Calculated properties

BeLu2O4 in I4/mmm was studied in HSE06, where its bulk modulus calculated with the HSE06 hybrid functional equals 211 GPa, its shear modulus (HSE06) equals 132 GPa and its modulus of elasticity (HSE06) equals 328 GPa.
Within r2SCAN+U, AcCr3B4O12 in R32 is found to have a formation enthalpy of -2.75 eV/atom.
Within r2SCAN, Ag4MgBa2Ge3 in P-4m2 is found to have an occupation n_4p per Ge atom of 3.6 and a band center ε_4p − EF of occupied Ge states of -2.15 eV.
A hafnium-on-indium substitution (HfIn) in zinc-blende InAs (in the growth that favours it most) was studied in r2SCAN+rVV10 with HSE06 band edges (remark: further charges may be stable), where its defect formation enthalpy with the Fermi energy at midgap equals 1.16 eV.
Within PBEsol+DMFT, Zn5RuSc in P4/mmm (+2.4% biaxial strain in the (001) plane) is found to have a maximum dynamically screened moment of a d shell in the paramagnetic state of 0.111 μ_B, a largest instantaneous d-shell magnetic moment of 1.310 μ_B and a quasiparticle mass enhancement 1/Z of 1.057.
Within r2SCAN, KZn4(BO3)3 in P2/c (at 300 K) is found to have a lattice thermal conductivity along the a axis within a single 100 nm grain of 0.78 W/m-K, a b-axis κph within one 100 nm crystallite of 1.1 W/m-K and a single-grain lattice thermal conductivity κl (c axis, 100 nm grain) of 0.69 W/m-K.
BiSbS3 in Pnma was studied in an optimally tuned hybrid (PBE-based, with a spin-orbit correction), where its theoretical smallest vertical gap minus fundamental gap at the optimally tuned hybrid level equals 0.00 eV.
ZnLiNa2Br5 in Cmc2_1 was studied in r2SCAN+rVV10 shifted to the HSE06 gap, where its energy at which direct absorption first reaches 1 per micrometre equals 4.68 eV, its theoretical absorption onset energy minus bandgap equals 0.10 eV, its energy at which direct absorption first reaches 10 per micrometre equals 5.83 eV, its α_direct at λ = 589 nm equals 0.00 per μm and its theoretical maximum power conversion efficiency of a 0.5 μm thick solar cell from direct absorption equals 0.0 %.
Within PBEsol+DMFT, GaMn in Cmcm (+1.2% shear strain between [100] and [010]) is found to have a maximum dynamically screened moment of a d shell in the paramagnetic state of 3.129 μ_B and a largest instantaneous d-shell magnetic moment of 3.378 μ_B.
Rb3ZrSb2Te6 in C2/m was studied in r2SCAN+rVV10, where its formation enthalpy equals -0.79 eV/atom.
GaBe2CuTe4 in I-42m was studied in r2SCAN + spin-orbit coupling (remark: The undoped crystal's own electrons and holes change the coefficient by 10 μV/K or more up to 10¹⁸ per cm³ at 900 K, and the second set's often at heavier doping and lower temperature too. Those values hang on the gap, and on giving electrons and holes the same relaxation time. r2SCAN usually makes a gap too narrow. HSE06 gives these bands a gap of 1.37 eV), where its σa/τ (undoped, 600 K) equals 0.00050 ×10¹⁸ per Ω m s, its σa/τ (undoped, 900 K) equals 0.017 ×10¹⁸ per Ω m s, its conductivity-to-relaxation-time ratio (undoped, c direction, 600 K) equals 0.00054 ×10¹⁸ per Ω m s and its conductivity-to-relaxation-time ratio (undoped, c direction, 900 K) equals 0.018 ×10¹⁸ per Ω m s.
V2PdBaO8 in P-3 (at 300 K) was studied in r2SCAN, where its cutoff frequency for 50% of the phonon heat transport equals 54 cm-1 and its cutoff frequency for 90% of the phonon heat transport equals 360 cm-1.
ordered CaS0.5Te0.5 in R3m was studied in r2SCAN, where its minimum optical phonon frequency ω_min at the Γ point (imaginary modes negative) equals 111.9 cm-1, its isotropic average of the lattice thermal conductivity tensor at 300 K equals 3.567 W/m-K, its κ_lat ⊥ c at 300 K equals 3.925 W/m-K, its κL along the c axis at 300 K equals 2.852 W/m-K and its mean κ_lat of the monoisotopic crystal at T = 300 K equals 3.653 W/m-K.
Oxygen hopping between interstitial positions in zinc-blende GaP (neutral) was studied in CCSD(T) embedded in RPA+ (remark: The region's orbitals weren't clearly set apart from the rest in both structures, so the two regions may not be alike), where its Em (3D) equals 2.39 eV.
Within DD-RSH-CAM, a potassium-on-barium substitution (KBa) in TaLaBa2O6 in P2_1/c is found to have a (+/-) transition level above the valence band of 1.78 eV and a (+/-) transition level below the conduction band of 4.54 eV.
La6P2TeSe3 in C2/m was studied in r2SCAN+rVV10, where its C44 equals 74.6 GPa, its C55 equals 31.9 GPa, its C66 equals 27.3 GPa, its C15 equals 22.2 GPa, its C25 equals -11.2 GPa and its C35 equals -8.6 GPa.